Simulation summary

Mg8SnBi2 intermetallic (C2/m, #12) by DFT (r2SCAN) => Re(ε) at 633 nm -11, imaginary part of the dielectric function at 633 nm 30
ordered BeSnAs1.5P0.5 (C2, #5) by phonons at Γ and the response to a field (r²SCAN) => AMSET input static dielectric constant ε0 12.9, polar phonon effective energy ħω_eff 31 meV
Ba2In5Ga3 (P-4m2) by DFT (r2SCAN) => interband contribution to ε2 at 0.5 eV 53, interband contribution to ε2 at 0.75 eV 38, interband contribution to ε2 at 1 eV 27, interband contribution to ε2 at 1.25 eV 30, interband contribution to ε2 at 1.5 eV 29, interband contribution to ε2 at 2 eV 26
ordered Cd0.8Zn0.2Se (R3m, #160), Cd-on-Zn antisite defect, optimal growth conditions for forming the defect by r²SCAN+rVV10 with HSE06 band edges (remark: Its formation energy is below zero at every Fermi level, so either the crystal takes up this defect in bulk, or a competing phase that would limit it isn't listed) => defect formation energy E^f for a mid-gap Fermi level -0.24 eV